Calculated properties

DFT-r2SCAN gives orthorhombic MnCo2Pb3 in Cmmm (using the MnCo2Sn3 cell parameters) a net magnetization of 1.01 μB/atom.

rev-vdW-DF2 gives cubic Ru2VSi in Fm-3m (remark: in its own antiferromagnetic order) a net magnetization of 0.00 μB/atom.

DFT-PBEsol gives rhombohedral YMn3Al3GaO12 in R-3 (120-degree spin ordering) a net magnetization of 0.00 μB/atom.

DFT-r2SCAN gives orthorhombic Yb3AsN in Pnma a net magnetization of 0.00 μB/atom.

DFT-r2SCAN predicts that tetragonal LaPd2Ga2 in I4/mmm has a net magnetization of 0.00 μB/atom.

r2SCAN+U predicts that Cr2P2O7 in C2/m has a net magnetization of 0.00 μB/atom.

DFT-r2SCAN gives 2H-SrNiO3 a net magnetization of 0.00 μB/atom.

DFT-HSE06 gives tetragonal CuRhSnS4 in P4122 a net magnetization of 0.00 μB/atom.

r2SCAN+U predicts that orthorhombic AcNp2F11 in Ibam has a net magnetization of 0.00 μB/atom.

r2SCAN+U predicts that Ca2LaMn4AmO12 in Pm has a net magnetization of 1.00 μB/atom.

DFT-r2SCAN predicts that monoclinic Co2Ni3Pd3 in P2/m (+2% [010] uniaxial strain) has a net magnetization of 0.89 μB/atom.

DFT-r2SCAN gives rhombohedral TaAl2B4 in R-3m a net magnetization of 0.00 μB/atom.